First-principles data

We ran r²SCAN+rVV10 on Hf3TeSe5 (P31m, #157) and found that its magnetic moment is 0.00 μB per formula unit.
When UPt (R-3m) is calculated with PBEsol+SOC, the net magnetic moment is 0.04 μB/formula unit.